DFT results

Q: What does r2SCAN give for the yttrium cobalt iridium boride YCoIrB2 (space group I-4m2, No. 119)?
A: The E_f is -0.65 eV per atom.

Task: estimate the PBE+D3(BJ) result for 2H-tin(IV) sulfide (biaxially strained by -0.5% in the (0001) plane).
Answer: lowest Γ-point phonon frequency excluding acoustic modes (imaginary reported as negative) 203.6 cm⁻¹

Q: What does PET-OMAD-S (machine-learned potential) give for LuAg2 intermetallic (space group I4/mmm, No. 139)?
A: The average volume per atom is 19.7 A^3/atom.

Task: estimate the r2SCAN+D4 result for Sb2AsS2 (space group C2/m, No. 12).
Answer: average electron effective mass 0.23 m_0

Q: What does r2SCAN+U give for the titanium oxide Ti4O5 (space group I4/m, No. 87)?
A: The mass density is 4.74 g cm⁻³ and the E_hull (compound itself excluded from the hull) is 10 meV/atom.

Task: estimate the PBEsol result for NiSi2 (space group Fm-3m).
Answer: density of states within about 0.4 eV of the Fermi energy 0.269 states/eV per atom and highest phonon frequency at q = 0 for the cell used in the calculation 409.3 cm⁻¹

Task: estimate the r2SCAN result for LiIrIn2 intermetallic (space group Fm-3m, No. 225).
Answer: resistivity ρ at 300 K 9.2 μΩ·cm

Q: What does PBEsol give for mixed-valence perovskite CsAuCl3?
A: The lowest Γ-point phonon frequency excluding acoustic modes (imaginary reported as negative) is 37.63 cm⁻¹.